In2CS (I-42d); PBEsol; unit cell volume (Z = 4): 326.7 Å³
cubic perovskite BaIrO₃; PBEsol; conventional cell volume: 64.00 Å³; number of formula units Z: 1; volume per atom: 12.80 Å³
FeSn₂C₆P₆ (P-31m, trigonal); rVV10; unit cell volume: 330.3 Å³; number of formula units Z: 1
ZrCl4 (P2/c); LDA; unit cell volume: 246.2 Å³; number of formula units Z: 2
Tl₂MgSi₃Se₈ (C2/c, monoclinic); r2SCAN+rVV10; cell volume V: 1525 Å³; number of formula units Z: 4; volume per atom: 27.23 Å³
double perovskite Sr₂MnMoO₆ (P2₁/c, monoclinic); r2SCAN+U; unit-cell volume (20 atoms): 257.0 Å³
Y2ScPt2In3 (Amm2); r2SCAN; volume of the unit cell (16 atoms): 357.0 Å³; volume per atom: 22.31 Å³
CsYHgSe₃ (Cmcm, orthorhombic); PBEsol; unit cell volume (Z = 4): 732.2 Å³
AlZr₃Ti₂ (P4/mmm, tetragonal); PBEsol; unit cell volume: 116.0 Å³; number of formula units Z: 1; volume per atom: 19.34 Å³
Bi₂Sc₃Zr₃N₄ (Pnnm, orthorhombic); r2SCAN; unit cell volume: 377.3 Å³; number of atoms in the cell: 24
In2Ga2Te3Se3 (Cm); r2SCAN+D3(BJ); cell volume: 576.3 Å³; number of atoms in the cell: 20; volume per atom: 28.82 Å³
Sn2Pb3Ge5 (I-4m2); PBE; conventional cell volume (20 atoms): 647.2 Å³
YGaO₃ (P6₃/mmc, hexagonal); PBEsol; cell volume V: 124.2 Å³; number of atoms in the cell: 10; volume per atom: 12.42 Å³
Hf2ScN (P63/mmc); HSE06; volume of the conventional unit cell: 141.8 Å³; number of formula units Z: 2
Ag2TaNbS4 (P-6m2); r2SCAN; unit cell volume: 152.0 Å³; number of formula units Z: 1
Ni2AuCuSn4 (P-3m1); r2SCAN; volume of the conventional unit cell (8 atoms): 149.0 Å³